Calculated properties

Crystal, Space group, System, Functional, Remark, Result, experimental value
GeSb2Se4, R-3m, -, revPBE+D3(BJ), doubtful: it includes the strain energy of another functional's geometry, energy of formation -0.09 eV per atom, -
CsPF6, Fm-3m, -, r2SCAN+rVV10, -, volume 24.1 Å³ per atom, -
ordered Sc0.5Ga0.5N, R3m, -, PBEsol, without LO-TO splitting, top optical phonon 639 cm⁻¹, -
Cs2KCd3, P63/mmc, -, r2SCAN, -, density 3.86 g/cm³; energy above competing phases 91 meV/atom; states at Fermi level 0.96 per eV per atom, -
Y2SnSe5, P21/m, -, r2SCAN+rVV10, -, density 5.79 g/cm³; energy above competing phases 113 meV/atom; cohesive energy 4.63 eV/atom; states at Fermi level 0.38 per eV per atom, -
Na2Se3 (disodium triselenide), Cmc21, -, r2SCAN+rVV10, -, density 3.90 g/cm³; cohesive energy 2.85 eV/atom, -
"crystal of CdTe grown at anion share 0.2 and a temperature of 1000 °C, with phosphorus doping of 10^18.3 per cm³", -, -, HSE (33% exact exchange) defect energies in mass action, -, log10 of the holes per cm³ 18.03; supersaturation -0.329 eV, -
K2Te, Fm-3m, -, HSE06@PBE, -, calculated smallest direct gap 2.993 eV, -
BAlN2, Pmc21, -, PBEsol, -, lowest optical phonon at the zone centre (negative if imaginary) 251.3 cm⁻¹; mean lattice thermal conductivity at 300 K 71.79 W/(m K); mean lattice thermal conductivity at 300 K with a single isotope of each element 72.97 W/(m K), -
Sc2UO5F2, P4/mmm, -, HSE06, -, calculated least direct gap 3.84 eV, -
BaS (barium monosulfide), Fm-3m, in the PbS lattice, SCAN, -, calculated smallest direct gap 1.815 eV, "unstrained BaS (NaCl type, Fm-3m): smallest direct gap 3.94 eV (single crystal, 2 K, direct gap at X point)"
Mg2ZnO3, I4/mmm, "(001) biaxial strain, ε = +1.5%", PBEsol, -, lattice constant a 3.041 Å; lattice constant c 12.54 Å; density 4.639 g/cm³; mean distance to the nearest neighbour 2.084 Å; shortest distance from O to its first shell of neighbours 2.072 Å; longest distance from O to its first shell of neighbours 2.151 Å, -